Formula	Space group	Theory	Cell volume (48 atoms) [Å³]
MnSn$_{2}$TaO$_{8}$	Immm	DFT-HSE06	559.2